Computed values

Task: estimate the AM05 result for Y$_{2}$La$_{2}$O (yttrium lanthanum oxide) [P4/mmm].
Answer: cell volume V 124.0 Å³ and number of formula units Z 1

Task: estimate the PET-OMat-S (machine-learned potential) result for PtCo$_{3}$Sn$_{2}$Si$_{2}$ (platinum cobalt tin silicide) [Pm].
Answer: unit cell volume (Z = 1) 123.1 Å³

Q: What does PBE give for Cr$_{4}$Pd$_{2}$B (chromium palladium boride) [Fd$\bar{3}$m]?
A: The cell volume V (Z = 16) is 1426 Å³.

Q: What does MACE-MPA-0 (machine-learned potential) give for tetragonal β-Bi$_{2}$O$_{3}$?
A: The cell volume is 379.3 Å³ and the number of atoms in the cell is 20.

Task: estimate the r²SCAN result for the Pd-Au-In-Sn compound Pd$_{2}$Au$_{8}$InSn [P$\bar{1}$].
Answer: conventional cell volume (12 atoms) 212.4 Å³

Task: estimate the r²SCAN result for L10 MnPd.
Answer: unit cell volume (2 atoms) 29.75 Å³

Task: estimate the r2SCAN+rVV10 result for NaAlBr$_{4}$ (sodium aluminum bromide) [P2$_{1}$2$_{1}$2$_{1}$].
Answer: unit-cell volume 717.6 Å³ and number of formula units Z 4

Task: estimate the r²SCAN result for Tl$_{2}$AlF$_{5}$ (thallium aluminum fluoride) [Cmcm].
Answer: volume of the unit cell 581.4 Å³ and number of atoms in the cell 32

Task: estimate the r²SCAN result for RbCu3Sc2S5 [Cmcm].
Answer: volume of the conventional unit cell 822.8 Å³ and number of formula units Z 4

Q: What does PBEsol+D3(BJ) give for HgZnSe$_{2}$ (mercury zinc selenide) [Pmn2$_{1}$]?
A: The volume of the unit cell is 202.9 Å³ and the number of atoms in the cell is 8.

Task: estimate the LDA result for Hg1 Na2 S1 Se3 Sn1 [Cm].
Answer: cell volume 412.0 Å³, number of formula units Z 2 and volume per atom 25.75 Å³

Task: estimate the MACE-MPA-0 (machine-learned potential) result for BaCaLa$_{2}$O$_{5}$ (barium calcium lanthanum oxide) [Immm].
Answer: volume of the unit cell 314.5 Å³, number of atoms in the cell 18 and volume per atom 17.47 Å³